Computed values

r²SCAN+rVV10 run on Ag2ZnSnS4 (space group I-4) finished: me* = 0.17 mₑ
PBE+D4 run on Cs1 H4 Rb3 (space group Pm3̄m) finished: me* = 0.48 mₑ
PBEsol run on HfSn3O8 (space group C2/m), +1.6% biaxial strain in the (001) plane finished: me* = 0.26 mₑ
LDA run on K1 O2 Y1 (space group R3̄m) finished: me* = 0.65 mₑ
LDA run on B2AsSb (space group R3m), -3% uniaxial strain along [0001] finished: me* = 0.31 mₑ
PBEsol run on spinel Mg₂SiO₄ finished: me* = 0.38 mₑ
r2SCAN run on Cl6 K2 Pd1 (space group Fm3̄m) finished: me* = 0.82 mₑ
GFN1-xTB (tight binding) run on zinc-blende SiGe (space group F4̄3m), (001) biaxial strain, ε = -1.5% (remark: doubtful: the gap is so narrow that the bands may be inverted) finished: me* = 0.30 mₑ
r2SCAN run on NaCl-type SrS, uniaxial [111] strain of +2.4%, laterally clamped (remark: doubtful: the differences between the cells may be largely numerical noise or rounding) finished: me* = 0.41 mₑ
PBEsol run on Al2 N4 Sc1 Y1 (space group Pm) finished: me* = 0.28 mₑ
PBE+D2 run on Al1 Ga2 P1 Sb2 (space group I4̄m2) finished: me* = 0.18 mₑ
PBE run on C1 Ca1 N2 (space group R3̄m) finished: me* = 0.62 mₑ